orthorhombic WCoIr2 [Cmcm] / r²SCAN / electronic density of states N(EF) with SO coupling 0.51 per eV per atom / cohesive energy including spin-orbit coupling 6.50 eV per atom